DFT results

BaGeTeO6 (space group P-6c2), gap: HSE06, wavelength: 589, thickness: 500 | r2SCAN with spin-orbit coupling, by independent particles and with the shift to HSE06's gap, where absorption reaches 1 per μm (remark: by direct transitions alone, 0.61 eV above the indirect gap) | photon energy at α = 1 × 10⁴ cm⁻¹ including spin-orbit coupling (SOC) 5.56 eV